First-principles data

ScRhGa3 [Pm-3m] was studied in r²SCAN, where its unscreened plasma energy of the conduction electrons equals 2.99 eV, its energy of the lowest-lying plasmon equals 15.23 eV, its total solar absorptance of an opaque surface equals 46 %, its luminous transmittance of a 10 nm thick film equals 24 % and its mean interband ε″ (800–2500 nm) equals 35. Within LDA, L12 Pt3Sn [Pm-3m] ((111)-plane biaxial strain: +1%) is found to have a minimum optical phonon frequency ω_min at the Γ point (imaginary modes negative) of 84.35 cm-1.